{"formula": "CoPt7", "sg": "Fm-3m, #225", "xc": "LDA", "volume of the conventional unit cell [Å³]": 457.9, "number of atoms in the cell": 32}
{"formula": "Pd3W", "sg": "Pm-3n, #223", "xc": "HSE06", "volume of the conventional unit cell [Å³]": 119.7, "number of formula units Z": 2}
{"formula": "Sb4V5", "sg": "I4/m, #87", "xc": "PET-OMat-S (machine-learned potential)", "volume of the conventional unit cell (18 atoms) [Å³]": 337.8}
{"formula": "EuOs4B4", "sg": "P42/n", "xc": "PBE", "volume of the conventional unit cell [Å³]": 231.5, "number of atoms in the cell": 18}
{"formula": "ZrTi3O8", "sg": "Cmmm", "xc": "rigid-ion Morse (force field)", "volume of the conventional unit cell (24 atoms) [Å³]": 265.0, "volume per atom [Å³]": 11.04}
{"formula": "GaSb", "xc": "r2SCAN+D4", "volume of the conventional unit cell [Å³]": 227.7, "number of formula units Z": 4}
{"formula": "AlNaSe4Ti", "sg": "I-4, #82", "xc": "PBEsol", "volume of the conventional unit cell [Å³]": 395.3, "number of formula units Z": 2}
{"formula": "In8RhSc2", "sg": "P4/mmm, #123", "xc": "r2SCAN", "volume of the conventional unit cell (11 atoms) [Å³]": 243.3, "volume per atom [Å³]": 22.12}